Simulation summary

Pd2SnSi (P21/m) / r²SCAN / small-sphere absorption in water over the 400–700 nm range: 15 μm²/μm³ / small-sphere absorption in water over the 700–1350 nm range: 5.7 μm²/μm³
NpIr2B2C (I4/mmm) / r²SCAN / small-sphere absorption in water over the 400–700 nm range: 13 μm²/μm³ / small-sphere absorption in water over the 700–1350 nm range: 5.3 μm²/μm³
La5CO4 (Immm, No. 71) / r²SCAN / small-sphere absorption in water over the 400–700 nm range: 36 μm²/μm³ / small-sphere absorption in water over the 700–1350 nm range: 17 μm²/μm³
MgNiP (P-62m) / r²SCAN / small-sphere absorption in water over the 400–700 nm range: 13 μm²/μm³ / small-sphere absorption in water over the 700–1350 nm range: 13 μm²/μm³